Calculated properties

the Bethe-Salpeter equation (on r2SCAN's bands) gives Na10CaPdSc4In2O16 (P-1) a lowest singlet exciton binding energy from the Bethe–Salpeter equation of 2.559 eV, a ΔEST of 444.1 meV, a lowest bright exciton oscillator strength for optimally polarised light of 0.7 per nm³, a total oscillator strength density of the lowest-lying bright exciton of 0.24 per nm³, an energy difference ΔE between the first non-dark singlet state and the lowest singlet state of 1610 meV and an energy of the first bright exciton relative to the lowest singlet exciton of 2329 meV.